formula, symmetry, theory, result
BeLi3O3Rb, Cmcm, r2SCAN meta-GGA, unit cell volume 334.1 Å³; number of formula units Z 4
Cl2CoO2Sr2, I4/mmm, HISS, unit cell volume (14 atoms) 248.8 Å³
Be5Hf, P6/mmm, DFT (PBE), unit cell volume (Z = 1) 60.96 Å³
P2Pt8Sb, C2/m, DFT-LDA, unit cell volume (Z = 2) 342.9 Å³
Ca4Re25, I-43m, r2SCAN meta-GGA, unit cell volume (Z = 2) 923.4 Å³
AlO3Sb, R-3, r²SCAN+rVV10, "unit cell volume (hexagonal axes, 30 atoms) 416.7 Å³; volume per atom 13.89 Å³"
cubic antiperovskite AlLa3N, -, HSE06 hybrid DFT, unit cell volume (5 atoms) 132.4 Å³; volume per atom 26.47 Å³
IrNaS2, R-3m, r²SCAN+rVV10, unit cell volume (hexagonal axes) 209.9 Å³; number of formula units Z 3